Calculations on CsRbCdSiSe4 (space group C2/c) with r2SCAN+rVV10 yield a unit cell volume (Z = 8) of 2046 Å³.

Calculations on monteponite (cadmium oxide) with PBE+U yield a unit cell volume (8 atoms) of 107.3 Å³ and a volume per atom of 13.41 Å³.

Calculations on Cd2Si2BiAs3 (space group #5) with r2SCAN+rVV10 yield a unit cell volume (Z = 2) of 411.7 Å³.

With r2SCAN, we obtain for KFeS2 (space group P21/c) a unit cell volume (16 atoms) of 405.9 Å³.